First-principles data

Crystal	Symmetry	Theory	Remark	Result
B2 In1 Nb1 O6	Pmn2_1	r²SCAN	signs depend on the cell's orientation	ionic contribution to the electro-optic coefficient r51 -11.2 pm/V; ionic contribution to the electro-optic coefficient r33 -4.28 pm/V; ionic contribution to the electro-optic coefficient r42 -1.72 pm/V; ionic contribution to the electro-optic coefficient r23 1.10 pm/V; ionic contribution to the electro-optic coefficient r13 0.57 pm/V
Ir1 La5 S4	I4/mmm	r²SCAN+rVV10	-	calculated Eg (with SOC) 0.00 eV